Calculated properties

Ag2Ga2Bi [P4/mbm] was studied in r²SCAN, where its electric field gradient V_zz at Ag equals -1.47 ×10²¹ V/m², its EFG asymmetry (Ag) equals 0.78, its electric field gradient V_zz at Ga equals 5.00 ×10²¹ V/m², its EFG asymmetry (Ga) equals 0.98, its Ga quadrupolar coupling constant C_Q (absolute value) equals 20.7 MHz and its Ga NQR frequency ν_NQR (highest line) equals 11.9 MHz.

Within PET-OMat-S (machine-learned potential), monoclinic NaLiCoS2 [Cm] is found to have an isotropic shear modulus μ (Hill approximation) of 24.56 GPa, an E_VRH of 60.98 GPa, a maximum zone-centre phonon frequency ω_max of the modelled cell of 452.8 1/cm, a Poisson's ratio ν_H in the Hill approximation of 0.241, a v_L (polycrystal) of 5.021 km/s and a polycrystalline transverse sound velocity of 2.932 km/s.

Within SCAN+rVV10, monoclinic SrMg5Se6 [C2/m] is found to have a m_e* of 0.39 m_e.

tetragonal AuTlS2 [P4/mbm] was studied in PBE0, where its calculated max. energy gap near E_F equals 1.247 eV and its calculated gap between the highest occupied and lowest unoccupied levels equals 1.247 eV.